| formula | symmetry | theory | result |
|---|---|---|---|
| Al<sub>2</sub>Mg<sub>3</sub>SrSi<sub>2</sub>O<sub>10</sub>F<sub>2</sub> | C2, no. 5 | HSE06 | cell volume V (40 atoms) 469.2 Å³; volume per atom 11.73 Å³ |
| lithium tetrabromogallate | Cmmm, no. 65 | PBE+D3(BJ) | cell volume V (12 atoms) 301.2 Å³; volume per atom 25.10 Å³ |
| HfCrIn5 | P4/mmm | r2SCAN | conventional cell volume 156.1 Å³; number of formula units Z 1 |
| Ca4MgTe5 | Immm | r2SCAN | unit cell volume 625.5 Å³; number of formula units Z 2 |
| Be4ZnCdSe6 | P1 | PBEsol | cell volume V 231.2 Å³; number of formula units Z 1 |
| Al<sub>3</sub>In<sub>2</sub>As<sub>4</sub>P | Imm2, no. 44 | PBEsol | unit cell volume 484.8 Å³; number of formula units Z 2 |
| Y<sub>2</sub>VO<sub>8</sub>As | I-4m2, no. 119 | r2SCAN+U | unit cell volume 317.0 Å³; number of atoms in the cell 24 |
| Li2GaBO4 | C2/m | PBEsol | conventional cell volume (16 atoms) 160.8 Å³ |